- tetragonal Y2Au2Zn in No. 127: r2SCAN meta-GGA average Bader charge of Y 1.76 e, average Bader charge of Au -1.60 e, average Bader charge of Zn -0.32 e